Simulation summary

Q: What does DFT-r2SCAN give for Ag3GeI2F6 (C2/m)?
A: The mean Bader charge (Ag) is 0.63 e, the mean Bader charge (Ge) is 2.78 e, the mean Bader charge (I) is -0.06 e and the mean Bader charge (F) is -0.76 e.

Task: estimate the PET-OMAD-S (machine-learned potential) result for tetragonal GaBP<sub>2</sub> (P-4m2).
Answer: lowest optical phonon at the zone centre (negative if imaginary) 157.9 cm⁻¹, mean lattice thermal conductivity at 300 K 80.55 W/(m K), lattice thermal conductivity across the c axis at 300 K 91.91 W/(m K), lattice thermal conductivity along the c axis at 300 K 57.83 W/(m K) and mean lattice thermal conductivity at 300 K with a single isotope of each element 88.22 W/(m K)

Task: estimate the r²SCAN+D3(BJ) result for monoclinic BiSbSTeSe (Cm) (+1% biaxial strain in the (100) plane) (remark: without LO-TO splitting).
Answer: highest zone-center phonon frequency 229 cm⁻¹

Q: What does r²SCAN with HSE06 band edges give for InAs(100) contacted by Cu (remark: this method failed a lab check: a barrier's change between two contacts on one III–V crystal; this method failed a lab check: a barrier's change between two nitrides or other such compounds on Si or Ge)?
A: The electron barrier is -0.331 eV and the hole barrier is 0.580 eV.
In experiments on Cu on InAs, the Schottky barrier for holes is 0.38 eV ((110) face, 80 K, p-type, atomically clean or etched surface).

Task: estimate the DFT-r2SCAN result for monoclinic Y<sub>6</sub>SbAs<sub>3</sub>P<sub>2</sub> (C2/m).
Answer: band centre from the Fermi level (filled shells, As 4s) -10.39 eV, electrons per atom (filled shells, As 4p) 4.0, band centre from the Fermi level (filled shells, As 4p) -2.28 eV, electrons per atom (filled shells, P 3p) 4.0 and band centre from the Fermi level (filled shells, P 3p) -2.37 eV

Task: estimate the DFT-r2SCAN result for Ti2NbZnN (P4/mmm) (remark: metallic, and in good metals electrons carry most of the heat).
Answer: bulk over shear modulus 2.54, longitudinal sound speed 6.70 km/s, transverse sound speed 3.40 km/s, mean sound speed 3.81 km/s, Debye temperature 470 K and minimum lattice thermal conductivity 1.3 W/(m K)

Task: estimate the PET-OMAD-S (machine-learned potential) result for orthorhombic AgTlS (Pnma) (remark: without LO-TO splitting).
Answer: highest zone-center phonon frequency 274 cm⁻¹

Q: What does DFT-r2SCAN give for orthorhombic YMg<sub>2</sub>Zn<sub>4</sub> (Immm)?
A: The unscreened plasma energy of free electrons is 5.21 eV, the least unscreened plasma energy over polarisations is 3.39 eV, the lowest plasmon is 12.65 eV, the plasmonic quality −ε1/ε2 at 633 nm is 0.74, the sunlight absorbed by an opaque piece is 29 % and the daylight through a 10 nm film is 25 %.

Q: What does DFT-r2SCAN give for cubic RbNa<sub>3</sub>Pa<sub>4</sub>O<sub>12</sub> (Im-3)?
A: The field gradient Vzz (Rb) is 0.00 ×10²¹ V/m², the field gradient Vzz (Na) is 2.03 ×10²¹ V/m², the field gradient's asymmetry (Na) is 0.01, the quadrupole coupling size (Na) is 5.11 MHz, the highest NQR line (Na) is 2.55 MHz and the field gradient Vzz (Pa) is 8.63 ×10²¹ V/m².

Q: What does DFT-r2SCAN give for a dilute Ir solute in NiAs-type platinum monobismuthide (remark: it replaces Pt)?
A: The heat of solution at saturation is 0.53 eV and the change of volume is -2.5 Å³ per solute atom.

Task: estimate the DFT-r2SCAN result for V12Ga3Sb (Pmmm).
Answer: states at the Fermi level 0.97 per eV per atom

Q: What does DFT-HSE06 give for a Mg<sub>Cu</sub> center in tetragonal CuAl<sub>3</sub>As<sub>2</sub>Se<sub>2</sub> (P-4m2)?
A: The transition level above valence band (+1/0) is 1.98 eV and the transition level below conduction band (+1/0) is 0.05 eV.

Task: estimate the r²SCAN with spin–orbit coupling result for tetragonal Ni<sub>4</sub>Pd<sub>5</sub> (I4/mmm).
Answer: orbital moments (spins along c, Ni) 0.065 μB and orbital moments (spins along a, Ni) 0.065 μB

Task: estimate the DFT-r2SCAN result for Ni4Pt5 (I4/mmm).
Answer: states at the Fermi level per eV per atom of its element (Ni 3d) 0.68 and states at the Fermi level per eV per atom of its element (Pt 5d) 0.49

Q: What does r²SCAN+rVV10 give for orthorhombic Ba<sub>4</sub>RhO<sub>2</sub> (Cmcm)?
A: The colour CIELAB (L*) is 72, the colour CIELAB (a*) is 0.00, the colour CIELAB (b*) is 8 and the colour CIELAB (C*) is 8.

Q: What does DFT-r2SCAN give for orthorhombic Sc<sub>2</sub>Se<sub>2</sub>Te (Immm)?
A: The formation energy is -1.78 eV per atom.

Q: What does DFT-r2SCAN give for cubic RaNbO<sub>3</sub> (Pm-3m)?
A: The field gradient Vzz (Ra) is 0.00 ×10²¹ V/m², the field gradient Vzz (Nb) is 0.00 ×10²¹ V/m², the field gradient Vzz (O) is 1.63 ×10²¹ V/m², the field gradient's asymmetry (O) is 0.00, the quadrupole coupling size (O) is 1.01 MHz and the highest NQR line (O) is 0.302 MHz.

Q: What does DFT-r2SCAN give for monoclinic Mg<sub>8</sub>Cu<sub>2</sub>Ag (C2/m)?
A: The electrons per atom (filled shells, Cu 3d) is 9.9, the band centre from the Fermi level (filled shells, Cu 3d) is -3.29 eV, the electrons per atom (filled shells, Ag 4d) is 9.9 and the band centre from the Fermi level (filled shells, Ag 4d) is -5.35 eV.

Q: What does DFT-r2SCAN give for the (100) surface plane of tetragonal YB<sub>4</sub> (yttrium tetraboride) (P4/mbm) (YB-terminated, with B beneath)?
A: The outer atoms move out from slab middle (B) is 0.01 Å and the outer atoms move out from slab middle (Y) is -0.06 Å.

Q: What does DFT-r2SCAN give for triclinic Ba<sub>3</sub>Sb<sub>2</sub>O<sub>6</sub> (P-1)?
A: The strongest infrared line is 604 cm-1, the strongest infrared line's intensity is 741 km/mol, the total infrared intensity is 6567 km/mol and the highest polar longitudinal frequency is 699 cm-1.

Task: estimate the r²SCAN with HSE06 band edges result for a Dy<sub>Mg</sub> center in T2-MgAl<sub>2</sub>C<sub>2</sub> (in the growth that favours it most) (remark: further charges may be stable).
Answer: formation energy with Fermi level at valence band top (charge +1) -0.61 eV

Task: estimate the r²SCAN+rVV10 result for orthorhombic Sr2Ge (Pnma).
Answer: calculated band gap 0.65 eV

Task: estimate the r²SCAN+rVV10+SOC result for tetragonal Y<sub>2</sub>Zn (I4/mcm).
Answer: formation energy -0.20 eV per atom

Task: estimate the DFT-r2SCAN result for tetragonal La<sub>8</sub>NiRh<sub>5</sub> (I-4) (remark: metallic, and in good metals electrons carry most of the heat).
Answer: bulk over shear modulus 3.67, longitudinal sound speed 3.23 km/s, transverse sound speed 1.44 km/s, mean sound speed 1.63 km/s, Debye temperature 164 K and minimum lattice thermal conductivity 0.39 W/(m K)

Q: What does r²SCAN+rVV10 give for monoclinic C<sub>12</sub>H<sub>16</sub>Cl<sub>2</sub>N<sub>4</sub>Ni (P2<sub>1</sub>/c)?
A: The net magnetic moment is 0.06 μB per atom.

Q: What does DFT-r2SCAN give for Y2Ni2Al3 (C2/m)?
A: The net magnetic moment is 0.10 μB per atom.

Task: estimate the DFT-r2SCAN result for orthorhombic Fe<sub>3</sub>Co (Cmmm).
Answer: calculated band gap 0.00 eV

Q: What does DFT-r2SCAN give for NiIr2Zn4 (I4/mmm) (remark: metallic, and in good metals electrons carry most of the heat)?
A: The bulk over shear modulus is 2.23, the longitudinal sound speed is 4.87 km/s, the transverse sound speed is 2.58 km/s, the mean sound speed is 2.88 km/s, the Debye temperature is 353 K and the minimum lattice thermal conductivity is 0.94 W/(m K).

Task: estimate the r²SCAN+rVV10 result for C34H18O2 (C2).
Answer: hole mass (along b) 1.6 m_e and hole mass (at 15° from the normal to the ab plane) 26 m_e

Task: estimate the DFT-r2SCAN result for tetragonal ScCu<sub>2</sub>Al<sub>2</sub> (I4/mmm).
Answer: mean Bader charge (Sc) 1.62 e, mean Bader charge (Cu) -2.14 e and mean Bader charge (Al) 1.33 e

Task: estimate the r²SCAN+rVV10 result for monoclinic Cs<sub>2</sub>Cu<sub>2</sub>PaS<sub>4</sub> (C2/m).
Answer: sizes of spin moments (with spin-orbit coupling, Pa) 0.64 μB

Q: What does r²SCAN+U give for tetragonal Mg<sub>2</sub>VO<sub>3</sub> (I4/mmm)?
A: The largest atomic moment is 2.18 μB, the magnetisation is 0.00 T and the lead of parallel spins over the best other order is -199 meV per magnetic atom.